Simulation summary

Pd5PbSb (space group P4/mmm) | r2SCAN | EFG V_zz (Pb): -1.37 ×10²¹ V/m² | (V_xx − V_yy)/V_zz at the Pb site: 0.00 | EFG V_zz (Sb): -2.22 ×10²¹ V/m² | (V_xx − V_yy)/V_zz at the Sb site: 0.00 | Sb NQCC (absolute value): 29.1 MHz | highest pure quadrupole resonance frequency of antimony: 8.74 MHz
BaSn2 (space group Fd-3m, no. 227) | r2SCAN | EFG V_zz (Ba): 0.00 ×10²¹ V/m² | EFG V_zz (Sn): 13.8 ×10²¹ V/m² | (V_xx − V_yy)/V_zz at the Sn site: 0.00
Mg2MnPt3 (space group Cmmm, no. 65) | r2SCAN | EFG V_zz (Mn): -2.24 ×10²¹ V/m² | (V_xx − V_yy)/V_zz at the Mn site: 0.11 | Mn NQCC (absolute value): 17.8 MHz | highest pure quadrupole resonance frequency of manganese: 5.34 MHz
RbCaAlTe3 (space group Cmcm, no. 63) | r2SCAN+rVV10 | EFG V_zz (Rb): 0.23 ×10²¹ V/m² | (V_xx − V_yy)/V_zz at the Rb site: 0.80 | Rb NQCC (absolute value): 0.751 MHz | highest pure quadrupole resonance frequency of rubidium: 0.414 MHz | EFG V_zz (Ca): 1.38 ×10²¹ V/m² | (V_xx − V_yy)/V_zz at the Ca site: 0.29